Q: What does HSE06+SOC give for electrons in Hg$_{2}$CdTe$_{3}$ (Cc, #9)?
A: The Seebeck coefficient α for a doping density of 1e+18/cm³ at 600 K is -144 μV K⁻¹ and the Seebeck coefficient α for a doping density of 1e+19/cm³ at 600 K is -71 μV K⁻¹.

Q: What does r2SCAN+SOC give for electrons in Na$_{2}$Zn$_{2}$O$_{3}$ (P2$_{1}$/c, #14)?
A: The Seebeck coefficient α for a doping density of 1e+18/cm³ at 600 K is -422 μV K⁻¹, the Seebeck coefficient α for a doping density of 1e+19/cm³ at 600 K is -230 μV K⁻¹ and the Seebeck coefficient α for a doping density of 1e+20/cm³ at 600 K is -81 μV K⁻¹.

Task: estimate the HSE06+SOC result for holes in epsilon-HfH$_{2}$.
Answer: Seebeck coefficient α for a doping density of 1e+18/cm³ at 600 K -10 μV K⁻¹, Seebeck coefficient α for a doping density of 1e+19/cm³ at 600 K -10 μV K⁻¹, Seebeck coefficient α for a doping density of 1e+20/cm³ at 600 K -10 μV K⁻¹ and Seebeck coefficient α for a doping density of 1e+21/cm³ at 600 K -9 μV K⁻¹

Q: What does r2SCAN+SOC give for electrons in CsMo3Se3 (P63/m) (remark: The undoped crystal's own electrons and holes change the coefficient by 10 μV/K or more up to 10²⁰ per cm³ at 300 K, up to 10²⁰ at 600 K and up to 10²¹ at 900 K, and the second set's often at heavier doping and lower temperature too. Those values hang on the gap, and on giving electrons and holes the same relaxation time. r2SCAN usually makes a gap too narrow. HSE06 gives these bands a gap of 0.02 eV)?
A: The Seebeck coefficient α for a doping density of 1e+18/cm³ at 600 K is -3 μV K⁻¹, the Seebeck coefficient α for a doping density of 1e+19/cm³ at 600 K is -3 μV K⁻¹, the Seebeck coefficient α for a doping density of 1e+20/cm³ at 600 K is -7 μV K⁻¹ and the Seebeck coefficient α for a doping density of 1e+21/cm³ at 600 K is -13 μV K⁻¹.

Q: What does HSE06+SOC give for electrons in HfSnO$_{4}$ (Cmmm, #65)?
A: The Seebeck coefficient α for a doping density of 1e+18/cm³ at 600 K is -452 μV K⁻¹, the Seebeck coefficient α for a doping density of 1e+19/cm³ at 600 K is -258 μV K⁻¹ and the Seebeck coefficient α for a doping density of 1e+20/cm³ at 600 K is -97 μV K⁻¹.

Task: estimate the r2SCAN+SOC result for holes in Al2SiTe (I-42d) (remark: The undoped crystal's own electrons and holes change the coefficient by 10 μV/K or more up to 10¹⁸ per cm³ at 900 K, and the second set's often at heavier doping and lower temperature too. Those values hang on the gap, and on giving electrons and holes the same relaxation time. r2SCAN usually makes a gap too narrow. HSE06 gives these bands a gap of 1.45 eV).
Answer: Seebeck coefficient α for a doping density of 1e+18/cm³ at 600 K 602 μV K⁻¹, Seebeck coefficient α for a doping density of 1e+19/cm³ at 600 K 407 μV K⁻¹, Seebeck coefficient α for a doping density of 1e+20/cm³ at 600 K 229 μV K⁻¹ and Seebeck coefficient α for a doping density of 1e+21/cm³ at 600 K 95 μV K⁻¹

Task: estimate the r2SCAN+SOC result for electrons in h-YInO$_{3}$.
Answer: Seebeck coefficient α for a doping density of 1e+18/cm³ at 600 K -468 μV K⁻¹, Seebeck coefficient α for a doping density of 1e+19/cm³ at 600 K -274 μV K⁻¹ and Seebeck coefficient α for a doping density of 1e+20/cm³ at 600 K -110 μV K⁻¹

Q: What does r2SCAN+SOC give for holes in KH$_{2}$PO$_{4}$ (P$\bar{1}$, #2) (remark: The holes are so heavy that they may hop rather than move in bands, which the calculation assumes)?
A: The Seebeck coefficient α for a doping density of 1e+18/cm³ at 600 K is 783 μV K⁻¹, the Seebeck coefficient α for a doping density of 1e+19/cm³ at 600 K is 585 μV K⁻¹, the Seebeck coefficient α for a doping density of 1e+20/cm³ at 600 K is 386 μV K⁻¹ and the Seebeck coefficient α for a doping density of 1e+21/cm³ at 600 K is 186 μV K⁻¹.